DFT results

- HgNa$_{6}$Te$_{4}$ (Imm2, #44): r²SCAN+rVV10 computed least direct gap 0.66 eV, computed band gap with spin-orbit coupling 0.55 eV
- AgBC4N4 (P-43m), at 6 GPa: HSE06+BSE binding energy of the lowest direct exciton 1.721 eV, energy of the lowest bright exciton 4.298 eV, refractive index at 589 nm with excitons 1.778
- GaCuBr$_{4}$ (I$\bar{4}$, #82): r2SCAN meta-GGA lowest optical phonon at the zone centre (negative if imaginary) 43.38 cm⁻¹, mean lattice thermal conductivity at 300 K 0.548 W/(m K), lattice thermal conductivity across the c axis at 300 K 0.432 W/(m K), lattice thermal conductivity along the c axis at 300 K 0.781 W/(m K), mean lattice thermal conductivity at 300 K with a single isotope of each element 0.549 W/(m K)
- AlNb$_{4}$B (P4/mcc, #124): r2SCAN meta-GGA mean Bader basin volume (Nb) 16.6 Å³, mean Bader basin volume (Al) 15.4 Å³, mean Bader basin volume (B) 11.5 Å³
- NH$_{4}$V$_{3}$O$_{7}$ (P$\bar{1}$, #2): r²SCAN+U+rVV10 elastic constant (C24) -10.7 GPa, elastic constant (C25) -3.7 GPa, elastic constant (C26) -5.8 GPa, elastic constant (C34) -0.3 GPa, elastic constant (C35) -5.3 GPa, elastic constant (C36) -6.4 GPa
- Ag2AuSn2 (P-1): r2SCAN meta-GGA field gradient Vzz (Ag) -3.99 ×10²¹ V/m², field gradient Vzz (Sn) -4.71 ×10²¹ V/m², field gradient's asymmetry (Sn) 0.46
- rock-salt PbS, substitutional La impurity at the Pb site, defect formation energy minimized over growth conditions: r²SCAN+rVV10 with HSE06 band edges (remark: further charges may be stable) formation energy with Fermi level in mid gap -0.08 eV
- AlZnAsSe (R3m, #160): HSE06 hybrid DFT computed least direct gap 2.42 eV, computed band gap with spin-orbit coupling 2.31 eV
- Au$_{2}$BaO$_{4}$ (I4$_{1}$/a, #88), holes: r²SCAN + SOC (remark: The holes are so heavy that they may hop rather than move in bands, which the calculation assumes) highest power factor over relaxation time (300 K) 13 ×10¹⁰ W/(m K² s), highest power factor over relaxation time (600 K) 21 ×10¹⁰ W/(m K² s), highest power factor over relaxation time (900 K) 25 ×10¹⁰ W/(m K² s)
- InCuCo$_{2}$MnSi (Cm, #8): r2SCAN meta-GGA formation energy -0.14 eV/atom
- GaAu$_{8}$Mn$_{2}$ (C2/m, #12): r2SCAN meta-GGA sizes of spin moments (with spin-orbit coupling, Mn) 4.26 μB
- Co2Ni3Ru (P4/mmm): DFT-LDA density of states within about 0.4 eV of the Fermi level 1.330 states/eV per atom, spin polarisation near the Fermi level -45.97 %, largest spin moment on one atom 1.747 μB
- Ti$_{4}$AlN$_{2}$S (P$\bar{6}$m2, #187): r2SCAN meta-GGA shear modulus 120 GPa, Young's modulus 292 GPa, Poisson ratio 0.22, density 4.58 g/cm³, hydrostatic bulk modulus 172 GPa, universal anisotropy index 0.11
- In$_{5}$Pd$_{2}$Mg$_{4}$ (P2/m, #10): r2SCAN meta-GGA resistivity times mean free path along worst axis 18.7 ×10⁻¹⁶ Ω m²
- La2Co4GeSi3 (P4mm): r2SCAN meta-GGA elastic constant (C11) 222 GPa, elastic constant (C12) 50.8 GPa, elastic constant (C13) 79.6 GPa, elastic constant (C33) 133 GPa, elastic constant (C44) 92.2 GPa, elastic constant (C66) 78.8 GPa
- L12 Ir$_{3}$V: r2SCAN meta-GGA superconducting temperature at other mu star (0.10) 0.00 K, superconducting temperature at other mu star (0.16) 0.00 K
- ScTe5 (Cmcm): r²SCAN+rVV10 layer spacing in the crystal 7.64 Å, shortest contact between layers 4.23 Å
- Al$_{3}$Pt$_{12}$Nb (P4/mmm, #123): r2SCAN meta-GGA plasma frequency 2.85 eV, rms Fermi velocity 3.22 ×10⁵ m/s, resistivity times mean free path 21.6 ×10⁻¹⁶ Ω m², lowest plasma frequency 2.49 eV, highest plasma frequency 3.01 eV, resistivity times mean free path along best axis 19.3 ×10⁻¹⁶ Ω m²
- AlGaSb$_{2}$ (I$\bar{4}$2d, #122), substitutional Mg impurity at the Al site, defect formation energy minimized over growth conditions: r²SCAN+rVV10 with HSE06 band edges formation energy with Fermi level at valence band top (charge 0) 0.86 eV, formation energy with Fermi level at valence band top (charge -1) 0.88 eV
- ZrMgO$_{3}$ (R3c, #161): AFQMC on the volume (with the RPA's size correction) bulk modulus by AFQMC 164 GPa, volume by AFQMC 11.50 Å³ per atom, correction by AFQMC to the volume 0.1 %
- vacancy-ordered double perovskite PtCs$_{2}$Br$_{6}$: r²SCAN+rVV10 field gradient Vzz (Cs) 0.00 ×10²¹ V/m², field gradient Vzz (Pt) 0.00 ×10²¹ V/m², field gradient Vzz (Br) 56.9 ×10²¹ V/m², field gradient's asymmetry (Br) 0.00, quadrupole coupling size (Br) 425 MHz, highest NQR line (Br) 212 MHz
- YLaO$_{3}$ (C2, #5): r2SCAN meta-GGA (remark: signs depend on the cell's orientation) piezoelectric stress coefficient (e14) 0.03 C/m², piezoelectric stress coefficient (e16) -0.12 C/m², piezoelectric stress coefficient (e21) -0.15 C/m², piezoelectric stress coefficient (e22) -0.15 C/m², piezoelectric stress coefficient (e23) -0.09 C/m², piezoelectric stress coefficient (e25) 0.02 C/m²
- Sc4Rh2PdAu (R-3m): r2SCAN meta-GGA interband ε2 (0.5 eV) 49, interband ε2 (0.75 eV) 22, interband ε2 (1 eV) 13, interband ε2 (1.25 eV) 7.4, interband ε2 (1.5 eV) 6.8, interband ε2 (2 eV) 7.4
- Li6PuO6 (R-3m): r²SCAN+U volume 11.3 Å³/atom